{"compound": "F6 Ni1 Sr1", "space_group": "R-3m", "system": "at 12 GPa", "method": "HSE06+BSE", "energy of the lowest bright exciton [eV]": 3.103}
{"compound": "K1 O8 Os2 Tl1", "space_group": "C2/m", "method": "r²SCAN", "hole mass (along b) [m_e]": 8.0}
{"compound": "Fe5Rh", "space_group": "C2/m", "method": "r²SCAN", "shear modulus [GPa]": 87.4, "Young's modulus [GPa]": 228, "Poisson ratio": 0.30, "density [g/cm³]": 8.61, "hydrostatic bulk modulus [GPa]": 192, "universal anisotropy index": 0.66}
{"compound": "C13H11FO4", "space_group": "P-1", "method": "r²SCAN with spin–orbit coupling", "r2SCAN gap with the coupling [eV]": 2.86}
{"compound": "Y3Pd7Ge4", "space_group": "C2/m", "method": "r²SCAN", "electrons per atom (filled shells, Ge 4p)": 3.0, "band centre from the Fermi level (filled shells, Ge 4p) [eV]": -3.37}
{"compound": "Mn3GaVSe8", "space_group": "R3m", "system": "-0.5% biaxial strain in the (0001) plane", "method": "PBEsol+DMFT", "calculated band gap [eV]": 0.00}
{"compound": "Cd5 Pb3 S7 Te1", "space_group": "Cm", "method": "r²SCAN", "volume [Å³/atom]": 28.3}
{"compound": "Y2ScNi2", "space_group": "C2/m", "method": "r²SCAN", "states at the Fermi level per eV per atom of its element (Y 4d)": 0.82, "states at the Fermi level per eV per atom of its element (Sc 3d)": 0.76, "states at the Fermi level per eV per atom of its element (Ni 3d)": 0.27}